When Ni at an interstitial site in ZrO2 glass is calculated with HSE06 hybrid DFT (remark: this method missed its lab check; a learned potential made the glass), the SD of vertical charge transition level from E_VBM across defect sites (q: +3 → +2) is 0.36 eV, the SD of vertical charge transition level from E_VBM across defect sites (q: +2 → +1) is 0.36 eV, the SD of vertical charge transition level from E_VBM across defect sites (q: +1 → +2) is 0.18 eV and the SD of vertical charge transition level from E_VBM across defect sites (q: 0 → +1) is 0.47 eV. When NiZnEu2O6 in P21/c is calculated with r2SCAN+U, the m_h* at 20° from [101] is 6.3 m_e, the hole eff. mass (b direction) is 11 m_e and the m_h* at 15° from [10−1] is 14 m_e. When Pb2MgO2Cl2 in C2/m is calculated with r2SCAN+rVV10, the density of states effective mass of holes is 6.0 m_e, the effective valence band density of states (300 K) is 3.7e+20 per cm³ and the splitting of the top two valence bands is 0.45 eV. When the neutral Ni vacancy in Ni4PrB in P6/mmm (Wyckoff position 2c at (1/3, 2/3, 0), Ni-rich limit) is calculated with r2SCAN meta-GGA, the defect formation energy without geometry optimisation is 1.07 eV and the net magnetic moment change without the 4f contribution is 0.0 μ_B. When LaEuN3 in Cmcm is calculated with r2SCAN meta-GGA, the signed distance to the hull of all other phases (positive above) is 19 meV atom⁻¹ and the total DOS at the Fermi energy is 0.38 per eV per atom. When Am(IO3)3 in P21/c is calculated with r2SCAN meta-GGA, the hole eff. mass (b direction) is 35 m_e and the hole effective mass at 3 degrees from the crystallographic c direction is 37 m_e. When Bi2SbS in R-3m is calculated with optB88-vdW, the minimum optical phonon frequency ω_min at the Γ point (imaginary modes negative) is 36.08 cm⁻¹. We ran HSE06+D3(BJ) on C5H10F6N2O4Se2 in P21/c (remark: doubtful: it includes the strain energy of another functional's geometry) and found that its E_form is -0.57 eV per atom.